With PET-OMAD-S (machine-learned potential), we obtain for Ga₅N₂As₂Sb in R3m a bulk modulus of 77 GPa.
Calculations on In₆IrSr in Pmma with r²SCAN yield a bulk modulus of 62 GPa.
Calculations on Sc₄Ge₃ in I-43d with HSE yield a bulk modulus of 88 GPa.
Calculations on MgK₂F₄ in I4/mmm with r²SCAN yield a bulk modulus of 54 GPa.
With PET-OMat-S (machine-learned potential), we obtain for YCuZnIn2 in I4mm a bulk modulus of 71 GPa.
Calculations on perovskite-type Rh₃NdB with CHGNet 0.3.0 (machine-learned potential) yield a bulk modulus of 152 GPa.
With r²SCAN, we obtain for Mn4CuAl5 in P4/mmm a bulk modulus of 104 GPa.
Calculations on Al₅PdSr in P4/mmm with r²SCAN yield a bulk modulus of 74 GPa.
Calculations on Nb₄CTe₅ in C2/m with r²SCAN yield a bulk modulus of 47 GPa.
Calculations on Rb₂W₂O₃(O₂)₄·3H₂O in P-1 with r²SCAN yield a bulk modulus of 25 GPa.
With DFT-LDA, we obtain for TaRh6In5 in Cmmm a bulk modulus of 198 GPa.
With r²SCAN+rVV10, we obtain for Sn₂AgSb in R-3m a bulk modulus of 61 GPa.